{"formula": "V4W3Fe", "sg": "P4/mmm", "xc": "DFT (r2SCAN)", "absolute value of the spin moment μS at the Fe site (SOC included) [μ_B]": 2.38}